Simulation summary

Formula, Space group, Case, Method, Result
AlGa₂PSb₂, "Imm2, no. 44", -, r²SCAN, longitudinal speed of sound in a polycrystal 4.942 km/s; transverse speed of sound in a polycrystal 2.869 km/s; elastic Debye temperature 320.3 K
U₂MgRb₂Se₆, "C2/m, no. 12", -, r2SCAN+rVV10, quadrupole coupling size (Mg) 1.14 MHz; highest NQR line (Mg) 0.336 MHz
C6H7ClN2O2, P-1, -, r2SCAN+rVV10, distance to the next valence band 0.08 eV
Hf₃Te₂, "I4/mmm, no. 139", -, optB86b-vdW, energy of formation -0.61 eV per atom
ν-SmBO₃, -, "substitutional Zr impurity at the Sm site, Wyckoff position 2i (0.44, 0.22, 0.81), at the chemical potential limit that most favours the defect", r2SCAN with HSE06 band edges, formation energy with Fermi level in mid gap 0.28 eV
AsTe₂, "C2/m, no. 12", -, r2SCAN+D4, barrier to sliding 2.39 meV/Å²
Al₂₄CuB₇N₃₂, "P1, no. 1", -, r²SCAN, shear modulus 122 GPa; Young's modulus 304 GPa
LiCsI₂, "P4/nmm, no. 129", +1.5% uniaxial deformation along [001], GAM, "energy relative to the unstrained cell 0.404 meV/atom; uniaxial stress, positive in tension 0.272 GPa"